First-principles data

[r2SCAN+U] monoclinic Na₂Li₂NpO₄ in C2/m: NN Li–O separation = 1.89 Å, NN Np–O separation = 2.19 Å, NN Na–O separation = 2.43 Å
[r2SCAN+rVV10] Na3Ba2PaTe6 in C2/m: NN Pa–Te separation = 3.01 Å, NN Na–Te separation = 3.18 Å, NN Ba–Te separation = 3.41 Å
[r2SCAN+U+rVV10] K2TlVCl6 in P-1: NN V–Cl separation = 2.38 Å, NN Tl–Cl separation = 3.05 Å, NN K–Cl separation = 3.11 Å
[r²SCAN] Ba4NpTa3O12 in Im-3m: NN Ta–O separation = 1.98 Å, NN Np–O separation = 2.21 Å, NN Ba–O separation = 2.96 Å
[r²SCAN] orthorhombic KSr₄(BO₃)₃ in Ama2: NN B–O separation = 1.36 Å, NN Sr–O separation = 2.51 Å, NN K–O separation = 2.85 Å
[r²SCAN] hexagonal Zr₂VCo₃ in P6₃/mmc: NN V–Co separation = 2.42 Å, NN Zr–Co separation = 2.76 Å
[r2SCAN+U] monoclinic CaMn(SO₄)₂ in C2/m: NN S–O separation = 1.46 Å, NN Mn–O separation = 2.10 Å, NN Ca–O separation = 2.34 Å
[r²SCAN] hexagonal CeHg₂ in P6/mmm: Hg–Hg nearest-neighbor distance = 2.92 Å, NN Ce–Hg separation = 3.38 Å
[r²SCAN] cubic Ce₂Ac₂O₇ in Fd3̄m: NN Ce–O separation = 2.26 Å, NN Ac–O separation = 2.47 Å
[r²SCAN] CoFeS4 in P21/c: S–S nearest-neighbor distance = 2.10 Å, NN Fe–S separation = 2.26 Å, NN Co–S separation = 2.31 Å
[r²SCAN] hexagonal LuNbB₄ in P6/mmm: B–B nearest-neighbor distance = 1.81 Å, NN Nb–B separation = 2.46 Å, NN Lu–B separation = 2.59 Å
[r²SCAN] orthorhombic Pd₅Bi₃ in Cmcm: NN Pd–Bi separation = 2.80 Å, Pd–Pd nearest-neighbor distance = 2.89 Å